Computed values

At the r²SCAN+U level, Cs3WCl2F6 (space group C2/m, #12) shows a total spin moment of 1.00 μB/formula unit.